formula	symmetry	system	theory	result
Cr2Ga	I4/mcm	-	HSE06	mean density of states in a window of roughly ±0.2 eV centred on EF 0.630 states/eV per atom
ZrPdCuSn	F-43m	-	PBEsol	mean density of states in a window of roughly ±0.2 eV centred on EF 0.357 states/eV per atom; mean Fermi speed 6.370 10⁵ m/s; GH 33.26 GPa; Young's modulus (Voigt–Reuss–Hill average) 92.82 GPa; elastic stiffness c11 163.4 GPa; elastic stiffness c12 139.9 GPa
1T-niobium(IV) selenide	-	-2.4% [11-20] uniaxial strain	r²SCAN+rVV10	mean density of states in a window of roughly ±0.2 eV centred on EF 0.551 states/eV per atom; mean Fermi speed 4.866 10⁵ m/s; strain energy per atom 4.908 meV atom⁻¹; σ_uniaxial (tensile > 0) -3.107 GPa
Ra2LaMoO6	Fm-3m	-	r²SCAN-L	mean density of states in a window of roughly ±0.2 eV centred on EF 0.438 states/eV per atom